Calculated properties

DFT (r2SCAN) run on CsCl-type MgPd (space group #221), +2% biaxial strain in the (001) plane (remark: doubtful) finished: average Fermi velocity = 7.778 10⁵ m/s, elastic strain energy = -4.380 meV atom⁻¹